With DFT-r2SCAN, we obtain for LiCuO [I41/acd] a dimensionless Fröhlich parameter α (electrons) of 0.76, an electron Fröhlich polaron binding energy E_pol of 50.3 meV, an effective mass of the large electron polaron of 0.756 m_0, a Fröhlich polaron coupling constant α_h of valence-band holes of 1.99 and a large-polaron binding energy E_p (holes) of 134.3 meV.